crystal; space group; method; result
Pb2Hg4O(NO3)6; Fd-3m, cubic; r²SCAN; electron effective mass m* 0.52 m_e
C14H8Br2O2; P2_12_12, orthorhombic; HSE06; "calculated Eg^dir 3.52 eV; calculated SOC-corrected band gap 3.52 eV"
Zr3Bi2Te; Cmcm; r²SCAN; "Zr 4d contribution to N(EF) in states per eV per Zr atom 0.25; Bi 6s contribution to N(EF) in states per eV per Bi atom 0.005; Bi 6p contribution to N(EF) in states per eV per Bi atom 0.057; Te 5s contribution to N(EF) in states per eV per Te atom 0.002; Te 5p contribution to N(EF) in states per eV per Te atom 0.027"
barium calcium sulfide (BaCaS2); P4/nmm, tetragonal; r²SCAN+rVV10; "mean Bader effective charge QB of Ba 1.43 e; mean Bader effective charge QB of Ca 1.55 e; mean Bader effective charge QB of S -1.49 e"